[OFR2] Au3In8Ni (space group Pm-3m): volume of the unit cell (12 atoms) = 264.9 Å³
[DFT (PBEsol)] As2K2PbZn (space group P-6m2): cell volume = 185.0 Å³, number of formula units Z = 1
[DFT (PBE)] As4BaO12Sr (space group P2/m): conventional cell volume = 245.0 Å³, number of formula units Z = 1, volume per atom = 13.61 Å³
[DFT (r2SCAN)] Co2GaAl (space group Fm-3m): volume of the unit cell = 184.3 Å³, number of formula units Z = 4, volume per atom = 11.52 Å³
[PET-OMat-S (machine-learned potential)] CrWB4 (space group P6/mmm): unit-cell volume = 98.85 Å³, number of atoms in the cell = 12
[r2SCAN+D3(BJ)] AsCl2PTe2 (space group Cm): unit-cell volume (24 atoms) = 632.0 Å³
[DFT (PBE)] S2SnZn (space group P4/mmm): unit cell volume = 76.95 Å³, number of atoms in the cell = 4
[PBE+U] CaFe2O4 (space group Pnma): cell volume = 306.6 Å³, number of formula units Z = 4, volume per atom = 10.95 Å³
[r2SCANh] Ca5O6Zn (space group C2/m): unit cell volume = 312.2 Å³, number of formula units Z = 2
[MACE-MPA-0 (machine-learned potential)] CoMo (space group Pm-3m) (remark: not the ground state): unit cell volume = 26.50 Å³, number of formula units Z = 1
[PET-MAD-S 1.6 (machine-learned potential)] Al2GaIn2N5 (space group Cm): volume of the unit cell = 249.3 Å³, number of atoms in the cell = 20, volume per atom = 12.47 Å³
[r2SCAN+rVV10] CsKPt3Se4 (space group Fdd2): unit cell volume (Z = 8) = 1953 Å³, volume per atom = 27.12 Å³